Simulation summary

## Ti<sub>6</sub>O (P-31m), +1.2% uniaxial strain along [0001]
DFT-HSE06 results
density of states within about 0.2 eV of the Fermi energy: 0.461 states/eV per atom
strain energy per atom: 1.830 meV/atom
uniaxial stress (+ tensile, − compressive): 3.312 GPa

## Ag<sub>4</sub>ScZr<sub>3</sub> (I4mm)
DFT-r2SCAN results
density of states within about 0.2 eV of the Fermi energy: 0.603 states/eV per atom

## ZnCu<sub>2</sub>Au<sub>6</sub> (Fmmm)
DFT-HSE06 results
remark: doubtful: it relaxed to a cell whose proportions differ from the given one's by over 8%
density of states within about 0.2 eV of the Fermi energy: 0.242 states/eV per atom

## MoTiCN (I-4m2), on the lattice of TiNbCN
DFT-PBEsol results
density of states within about 0.2 eV of the Fermi energy: 0.599 states/eV per atom

## Hg<sub>3</sub>Sn<sub>2</sub>Se<sub>2</sub>Te<sub>3</sub> (Imm2)
DFT (LDA) results
density of states within about 0.2 eV of the Fermi energy: 0.279 states/eV per atom

## (10-10)-oriented ZnPd<sub>2</sub>Y<sub>3</sub> surface (P-3m1), 12.8 Å film
r2SCAN+rVV10 results
density of states within about 0.2 eV of the Fermi energy: 0.629 states/eV per atom

## Mo<sub>3</sub>VTa<sub>2</sub> (P4/mmm)
r2SCAN-L results
density of states within about 0.2 eV of the Fermi energy: 0.762 states/eV per atom

## Sc2PdAu3 (P4mm)
DFT (LDA) results
density of states within about 0.2 eV of the Fermi energy: 0.468 states/eV per atom

## (100)-oriented Ga<sub>3</sub>ZnCa surface (I-4m2), 6.2 Å film
DFT-r2SCAN results
remark: doubtful
density of states within about 0.2 eV of the Fermi energy: 0.511 states/eV per atom

## Sn<sub>5</sub>C<sub>4</sub>O (Immm), +3% biaxial strain in the (001) plane
DFT-r2SCAN results
density of states within about 0.2 eV of the Fermi energy: 0.158 states/eV per atom
strain energy per atom: 24.53 meV/atom
average in-plane stress (tensile positive): 9.009 GPa

## Ta4Co3 (P6/mmm)
SCAN results
density of states within about 0.2 eV of the Fermi energy: 0.895 states/eV per atom

## Cu<sub>3</sub>YCa<sub>2</sub> (P4/mmm)
DFT-PBEsol results
density of states within about 0.2 eV of the Fermi energy: 0.715 states/eV per atom
VRH shear modulus G: 25.47 GPa
polycrystalline Young's modulus (Hill): 65.22 GPa
elastic constant C<sub>11</sub>: 79.07 GPa
elastic constant C<sub>12</sub>: 33.24 GPa
elastic constant C<sub>13</sub>: 34.32 GPa

## Sn<sub>4</sub>NiPd<sub>2</sub> (R-3m)
rev-vdW-DF2 results
density of states within about 0.2 eV of the Fermi energy: 0.386 states/eV per atom

## Al<sub>3</sub>Pd<sub>4</sub>La (C2/m), -2% biaxial strain in the (0001) plane
DFT-r2SCAN results
density of states within about 0.2 eV of the Fermi energy: 0.443 states/eV per atom
strain energy per atom: 9.604 meV/atom
average in-plane stress (tensile positive): -4.500 GPa

## InGa3AsSb3 (Cm)
OFR2 results
density of states within about 0.2 eV of the Fermi energy: 0.385 states/eV per atom

## (110)-oriented AlCu<sub>2</sub>Pt surface (F-43m), 8.4 Å film
r2SCAN+SOC results
remark: doubtful
density of states within about 0.2 eV of the Fermi energy: 0.293 states/eV per atom